DFT results

crystal & symmetry & method & remark & result \\
\hline
Li₃Ti₃Ir₃SnSi₂ & #44 & r2SCAN+D3(BJ)-ATM+SOC & - & unit cell volume (24 atoms) 331.2 Å³ \\
PdAl₂ & #225 & DFT-PBEsol & - & unit cell volume 204.1 Å³; number of formula units Z 4 \\
InAl₂GaP₃Sb & #1 & DFT-r2SCAN & - & unit cell volume 379.7 Å³; number of atoms in the cell 16 \\
LiAgFeNbO₅ & #29 & DFT-r2SCAN & - & cell volume V (36 atoms) 439.2 Å³; volume per atom 12.20 Å³ \\
FeCoSn & #11 & DFT-r2SCAN & - & volume of the unit cell (18 atoms) 293.4 Å³ \\
Pd₄Au₄Bi & #139 & PET-OMAD-S (machine-learned potential) & - & cell volume 299.2 Å³; number of formula units Z 2 \\
Al₂PAs & #115 & GFN1-xTB (tight binding) & - & cell volume 85.74 Å³; number of atoms in the cell 4 \\
Hg₂Mg₃S₄Se & #119 & PET-MAD-S 1.6 (machine-learned potential) & - & unit-cell volume (20 atoms) 494.7 Å³ \\
Ta₂Cu & #69 & BEEF-vdW & - & unit cell volume 197.4 Å³; number of atoms in the cell 12 \\
AgBiTe₂ & #166 & r2SCAN+rVV10 & - & conventional cell volume (hexagonal axes) 348.2 Å³; number of formula units Z 3; volume per atom 29.02 Å³ \\
HfAu₂ & #139 & vdW-DF2 & - & unit cell volume (6 atoms) 122.8 Å³; volume per atom 20.47 Å³ \\
LiPaUO₆ & #12 & DFT-r2SCAN & - & conventional cell volume (Z = 4) 437.0 Å³; volume per atom 12.14 Å³ \\
C₉H₁₂Cl₂N₄ & #2 & r2SCAN+rVV10 & - & unit cell volume (Z = 2) 530.8 Å³ \\
La₃Ni₂Cu₂Si₄ & #71 & DFT-r2SCAN & - & cell volume 416.5 Å³; number of atoms in the cell 22 \\
RbFeF₆ & #166 & MS-B86bl & - & unit-cell volume (hexagonal axes) 438.9 Å³; number of formula units Z 3 \\
Cu₂Al₂Se₃Te & #5 & DFT-PBEsol & - & cell volume V (16 atoms) 361.3 Å³ \\
TlHg₂Cl₄ & #1 & r2SCAN+rVV10 & - & cell volume V (14 atoms) 406.0 Å³; volume per atom 29.00 Å³ \\
Sr₂Sn₃O₈ & #12 & N12 & - & unit-cell volume (Z = 2) 384.9 Å³ \\
Sc₂ZnO₄ & #160 & PET-OMat-S (machine-learned potential) & - & volume of the unit cell (hexagonal axes, Z = 3) 264.6 Å³ \\
Ta₂NbPd₆Al₃ & #65 & DFT-HSE06 & - & cell volume (24 atoms) 360.5 Å³ \\
Ti₄MoCo₃ & #123 & HSE12 & - & volume of the unit cell 108.0 Å³; number of formula units Z 1 \\
CaAg₂Te₂ & #164 & MS2 & - & cell volume 133.6 Å³; number of formula units Z 1 \\
In & #166 & PET-OMAD-S (machine-learned potential) & doubtful: it relaxed to a cell whose proportions differ from the given one's by over 8% & cell volume V (hexagonal axes) 76.78 Å³; number of atoms in the cell 3; volume per atom 25.59 Å³ \\
Si & C2/m & PET-OMat-S (machine-learned potential) & - & cell volume (16 atoms) 339.8 Å³ \\
Pb3S2BrCl & Cm & PET-OMat-S (machine-learned potential) & - & cell volume (14 atoms) 469.5 Å³ \\
Sc₃Pt₂Mg & #123 & r2SCAN+SOC & - & unit cell volume 115.3 Å³; number of formula units Z 1; volume per atom 19.21 Å³ \\
Ag₂CdSnTe₄ & #121 & HSE06+D3 & - & unit cell volume 514.6 Å³; number of atoms in the cell 16; volume per atom 32.16 Å³ \\
phenakite (Be₂SiO₄) & - & PET-OMat (a learned potential that was trained on PBE), at its own relaxed structure and not DFT's & - & unit cell volume (hexagonal axes, Z = 18) 1142 Å³; volume per atom 9.060 Å³ \\
LiNiAl5 & P4/mmm & DFT-r2SCAN & - & unit cell volume 107.4 Å³; number of formula units Z 1 \\
L12 Pd₃Sn & - & revPBE & - & cell volume V (4 atoms) 67.06 Å³; volume per atom 16.76 Å³ \\
HgNb₆Te₈ & #147 & DFT-r2SCAN & - & unit cell volume (Z = 1) 372.4 Å³ \\
SnPbSSe & #160 & DFT-r2SCAN & - & unit-cell volume (hexagonal axes) 323.9 Å³; number of atoms in the cell 12; volume per atom 26.99 Å³ \\